DFT results

| formula | symmetry | system | method | result |
|---|---|---|---|---|
| orthorhombic SrICl | Pnma | H at an interstitial site (Hᵢ) | r2SCAN+rVV10, against HSE06's band edges | deepest defect transition level, from the nearer of the VBM and CBM 2.17 eV; defect donor level below the conduction band edge 2.17 eV; E_A − E_V 2.62 eV; formation energy of interstitial H⁺ with the Fermi level at the valence band maximum 0.25 eV |
| cubic Ce₃Pt₃Sb₄ | I4̄3d | H at an interstitial site (Hᵢ) | r2SCAN+rVV10, against HSE06's band edges | deepest defect transition level, from the nearer of the VBM and CBM 0.23 eV; defect donor level below the conduction band edge 0.57 eV; formation energy of interstitial H⁺ with the Fermi level at the valence band maximum 0.78 eV |